At the DFT (PBE) level, ordered Ge0.5Si0.5O2 (Cmmm, #65) shows a unit cell volume (12 atoms) of 106.4 Å³.
According to r2SCAN meta-GGA, Be1 Bi4 Cd1 Si2 (I-4, #82) has a unit cell volume of 486.2 Å³ and a number of formula units Z of 2.
At the DFT (PBEsol) level, Ac1 Ag1 O6 Te1 (P312, #149) shows a unit cell volume of 133.8 Å³ and a number of formula units Z of 1.
According to optB88-vdW, ordered Sr2In0.5Ga2.5Si (Imm2, #44) has a unit cell volume of 631.3 Å³ and a number of atoms in the cell of 24.
According to r2SCAN meta-GGA, Ga1 Mn1 O5 Sr2 (Ima2, #46) has a unit cell volume (36 atoms) of 478.4 Å³.
At the PBE+U level, Ge2 Ni2 O7 Rb2 (P-31m, #162) shows a unit cell volume of 168.5 Å³ and a number of atoms in the cell of 13.
According to vdW-DF3-opt2, In2Ga2P2SbAs (P2) has a unit cell volume of 207.7 Å³ and a number of atoms in the cell of 8.
At the r2SCAN meta-GGA level, cubic perovskite PbVO3 shows a unit cell volume (Z = 1) of 58.15 Å³ and a volume per atom of 11.63 Å³.
According to SevenNet-l3i5 (machine-learned potential), Ag1 Mn1 Si1 (F-43m, #216) has a unit cell volume of 216.9 Å³ and a number of formula units Z of 4.
According to GFN1-xTB (tight binding), Pt7Cu (Fm-3m) has a unit cell volume (32 atoms) of 537.6 Å³.
At the r2SCAN meta-GGA level, Ge4 Mn1 Ni3 Sc2 (P-4m2, #115) (remark: doubtful) shows a unit cell volume (Z = 1) of 152.4 Å³.
According to r2SCAN meta-GGA, N3 Na1 Zr2 (P-3m1, #164) has a unit cell volume of 77.58 Å³ and a number of formula units Z of 1.
According to PET-OMat-S (machine-learned potential), MgGeAs2 (magnesium germanium arsenide) (Pna2_1, #33) has a unit cell volume (16 atoms) of 410.4 Å³.
At the r²SCAN+rVV10 level, Al2 Ga1 Pd2 (C2/m, #12) shows a unit cell volume (Z = 2) of 158.5 Å³.
At the SCAN level, Ru1 Zr2 (I4/mmm, #139) shows a unit cell volume of 113.5 Å³ and a number of atoms in the cell of 6.
At the r2SCAN meta-GGA level, BaAlGeBi (I4/mmm) shows a unit cell volume (Z = 4) of 469.6 Å³.
According to r2SCAN meta-GGA, Cu2 Ge2 Y1 (I4/mmm, #139) has a unit cell volume (Z = 2) of 166.9 Å³ and a volume per atom of 16.69 Å³.
According to DFT (PBEsol), Al1 As3 Ga2 (P3m1, #156) has a unit cell volume of 136.3 Å³ and a number of formula units Z of 1.
At the MACE-MPA-0 (machine-learned potential) level, Cr1 Mo5 (C2/m, #12) shows a unit cell volume (Z = 2) of 181.2 Å³ and a volume per atom of 15.10 Å³.
According to DFT (PBEsol), Ba1 O7 Sb2 Sr1 (Amm2, #38) has a unit cell volume of 639.9 Å³ and a number of atoms in the cell of 44.
According to SevenNet-l3i5 (machine-learned potential), β1-Cu3Al (Fm-3m, #225) has a unit cell volume of 198.6 Å³, a number of atoms in the cell of 16 and a volume per atom of 12.41 Å³.
At the AM05 level, Ni2 Sb1 Sn1 (P-6m2, #187) shows a unit cell volume (4 atoms) of 66.58 Å³ and a volume per atom of 16.65 Å³.
According to DFT (PBEsol), Li1 Na3 Te2 (Pn-3m, #224) has a unit cell volume of 357.4 Å³, a number of formula units Z of 2 and a volume per atom of 29.78 Å³.
At the r2SCAN meta-GGA level, Ba4 Cu4 La4 O23 Ti4 (P4/mmm, #123) shows a unit cell volume of 490.6 Å³ and a number of atoms in the cell of 39.